L12 FePd3, pressurized to 7.5 GPa by r2SCAN+SOC -> net magnetization 1.10 μB/atom [expt.: FePd3 (Cu3Au type, Pm-3m) at ambient pressure: saturation moment per atom = 1.09 μB (0 K, ordered state)]
tetragonal CsRaBiTeO6 (P4_2/mmc, no. 131) by r²SCAN -> net magnetization 0.00 μB/atom